Simulation summary

Sn₂CuAg (No. 164)
functional: PBEsol
(ρλ)_avg over directions: 10.18 10⁻¹⁶ Ω m²
in-plane ρ0 × λ (⊥ c): 9.114 10⁻¹⁶ Ω m²
c-axis resistivity–mean free path product: 13.28 10⁻¹⁶ Ω m²
ν (Hill average): 0.336
longitudinal acoustic velocity (polycrystalline average): 3.816 km s⁻¹
transverse elastic wave velocity in the polycrystal: 1.896 km s⁻¹